Simulation summary

When La2WO5 (P2/m) is calculated with DFT-r2SCAN, the cell volume V is 489.0 Å³ and the number of atoms in the cell is 32.

We ran DFT-r2SCAN on Zn$_{2}$CaP$_{2}$ (No. 164) and found that its cell volume V (5 atoms) is 94.97 Å³.